| Formula | Space group | Theory | Number of 2p electrons per oxygen atom in filled states | Centroid of the occupied O 2p PDOS (E_VBM = 0) [eV] |
|---|---|---|---|---|
| monoclinic C18H9BO3 | C2/c, No. 15 | r2SCAN+rVV10 | 4.3 | -5.45 |